First-principles data

Compound; Space group; Theory; Result
Y₃Sb₅O₁₂; I4̄3m; r2SCAN; "conventional cell volume (80 atoms) 1255 Å³; volume per atom 15.69 Å³"
rutile VO2; P42/mnm; LDA; "conventional cell volume 55.98 Å³; number of atoms in the cell 6"
anhydrous magnesium chloride; Fm3̄m; PBE; cell volume V (Z = 4) 258.7 Å³
SnPbTi₂O₆; P4mm; MACE-MPA-0 (machine-learned potential); "unit cell volume 145.6 Å³; number of atoms in the cell 10"
Ca₂PtH₄; I4/mmm; PBEsol; "volume of the unit cell 163.3 Å³; number of formula units Z 2"
SrMgSnSe₄; Fdd2; r2SCAN+D3; volume of the conventional unit cell (224 atoms) 6395 Å³
BaCaCd₂O₄; P4/mmm; PBE; "volume of the conventional unit cell 133.8 Å³; number of atoms in the cell 8"
MgSn₂ZnO₄; Cmmm; PBEsol; "cell volume 216.0 Å³; number of atoms in the cell 16; volume per atom 13.50 Å³"